r2SCAN+rVV10 run on GeSbSe [No. 52], temperature: 600 K finished: median vg of heat-carrying phonons along the direction of lowest κ = 0.97 km s⁻¹, median τph (heat carriers, lowest-κ direction) = 41 ps
r2SCAN run on C49 hafnium disilicide [No. 63], temperature: 600 K finished: median vg of heat-carrying phonons along the direction of lowest κ = 2.5 km s⁻¹, median τph (heat carriers, lowest-κ direction) = 19 ps
r2SCAN run on Bi₂LaO₄I [No. 123], temperature: 300 K finished: median vg of heat-carrying phonons along the direction of lowest κ = 1.7 km s⁻¹, median τph (heat carriers, lowest-κ direction) = 32 ps
r2SCAN run on HfZn₂O₄ [No. 12], temperature: 300 K finished: median vg of heat-carrying phonons along the direction of lowest κ = 1.7 km s⁻¹, median τph (heat carriers, lowest-κ direction) = 24 ps
r2SCAN run on Al₂Ti₅C₃ [No. 166], temperature: 300 K finished: median vg of heat-carrying phonons along the direction of lowest κ = 2.4 km s⁻¹, median τph (heat carriers, lowest-κ direction) = 14 ps
r2SCAN+rVV10 run on beta-ferrous selenide [No. 129], temperature: 300 K finished: median vg of heat-carrying phonons along the direction of lowest κ = 1.1 km s⁻¹, median τph (heat carriers, lowest-κ direction) = 52 ps
r2SCAN run on Sr6Co(CN2)2N3 [P21212], at 300 K finished: median heat-carrier speed in the most thermally conductive direction = 1.6 km s⁻¹
r2SCAN+U run on FeAs₂O₆ [No. 12], temperature: 300 K finished: median heat-carrier speed in the most thermally conductive direction = 3.2 km s⁻¹, median relaxation time of heat-carrying phonons along the highest-κ direction = 11 ps
r2SCAN run on Bi₂NdO₄Cl [No. 123], temperature: 600 K finished: median heat-carrier speed in the most thermally conductive direction = 1.9 km s⁻¹, median relaxation time of heat-carrying phonons along the highest-κ direction = 4.7 ps
r2SCAN run on Sc₃BiS₆ [No. 11], temperature: 600 K finished: median vg of heat-carrying phonons along the direction of lowest κ = 1.2 km s⁻¹, median τph (heat carriers, lowest-κ direction) = 2.5 ps
r2SCAN run on RbLiO [Pnma], at 300 K finished: median heat-carrier speed in the most thermally conductive direction = 3.1 km s⁻¹, median relaxation time of heat-carrying phonons along the highest-κ direction = 0.80 ps
r2SCAN run on CuTlAsO₄ [No. 15], temperature: 300 K finished: median heat-carrier speed in the most thermally conductive direction = 1.2 km s⁻¹, median relaxation time of heat-carrying phonons along the highest-κ direction = 1.5 ps
r2SCAN run on ZnCuF₄ [No. 15], temperature: 300 K finished: median heat-carrier speed in the most thermally conductive direction = 1.8 km s⁻¹, median relaxation time of heat-carrying phonons along the highest-κ direction = 3.7 ps
r2SCAN run on BaMg₂As₂O₈ [No. 148], temperature: 600 K finished: median vg of heat-carrying phonons along the direction of lowest κ = 1.5 km s⁻¹, median τph (heat carriers, lowest-κ direction) = 4.6 ps
r2SCAN+rVV10 run on K2PtSe2 [Immm], at 300 K finished: median heat-carrier speed in the most thermally conductive direction = 2.3 km s⁻¹, median relaxation time of heat-carrying phonons along the highest-κ direction = 8.3 ps
r2SCAN+rVV10 run on palladium disulfide [No. 12], temperature: 600 K finished: median vg of heat-carrying phonons along the direction of lowest κ = 1.2 km s⁻¹, median τph (heat carriers, lowest-κ direction) = 18 ps
r2SCAN+rVV10 run on GeSi₂As₃ [No. 12], temperature: 300 K finished: median heat-carrier speed in the most thermally conductive direction = 2.2 km s⁻¹, median relaxation time of heat-carrying phonons along the highest-κ direction = 40 ps
r2SCAN+rVV10 run on antimony telluroiodide [No. 12], temperature: 600 K finished: median vg of heat-carrying phonons along the direction of lowest κ = 0.82 km s⁻¹, median τph (heat carriers, lowest-κ direction) = 7.3 ps
r2SCAN+rVV10 run on TaO₂I [No. 63], temperature: 300 K finished: median vg of heat-carrying phonons along the direction of lowest κ = 1.2 km s⁻¹, median τph (heat carriers, lowest-κ direction) = 110 ps
r2SCAN run on ErSeO₃Cl [No. 62], temperature: 600 K finished: median vg of heat-carrying phonons along the direction of lowest κ = 1.5 km s⁻¹, median τph (heat carriers, lowest-κ direction) = 3.5 ps
r2SCAN run on ErNaS₂ [No. 166], temperature: 600 K finished: median vg of heat-carrying phonons along the direction of lowest κ = 1.9 km s⁻¹, median τph (heat carriers, lowest-κ direction) = 12 ps
r2SCAN+rVV10 run on In2Te2S [Imm2], at 300 K finished: median heat-carrier speed in the most thermally conductive direction = 1.3 km s⁻¹, median relaxation time of heat-carrying phonons along the highest-κ direction = 19 ps
r2SCAN run on ζ-V2O5 [C2/m], at 600 K finished: median vg of heat-carrying phonons along the direction of lowest κ = 2.3 km s⁻¹, median τph (heat carriers, lowest-κ direction) = 6.6 ps
r2SCAN run on TbCuB5O10 [Ibam], at 300 K finished: median heat-carrier speed in the most thermally conductive direction = 2.9 km s⁻¹, median relaxation time of heat-carrying phonons along the highest-κ direction = 4.6 ps
r2SCAN run on GaSrGeH [No. 156], temperature: 600 K finished: median phonon group velocity (heat-carrying modes) = 2.3 km s⁻¹
r2SCAN+rVV10 run on MgRbP [No. 129], temperature: 600 K finished: median heat-carrier speed in the most thermally conductive direction = 1.9 km s⁻¹, median relaxation time of heat-carrying phonons along the highest-κ direction = 5.9 ps
r2SCAN+rVV10 run on ZnSr₂As₂ [No. 36], temperature: 600 K finished: median vg of heat-carrying phonons along the direction of lowest κ = 1.8 km s⁻¹, median τph (heat carriers, lowest-κ direction) = 3.5 ps
r2SCAN run on BaPtP₂O₈ [No. 12], temperature: 300 K finished: median vg of heat-carrying phonons along the direction of lowest κ = 1.6 km s⁻¹
r2SCAN run on YMoN3 [Ama2], at 300 K finished: median vg of heat-carrying phonons along the direction of lowest κ = 2.5 km s⁻¹, median τph (heat carriers, lowest-κ direction) = 11 ps
r2SCAN run on Lu₂BaO₄ [No. 62], temperature: 600 K finished: median heat-carrier speed in the most thermally conductive direction = 2.0 km s⁻¹, median relaxation time of heat-carrying phonons along the highest-κ direction = 3.5 ps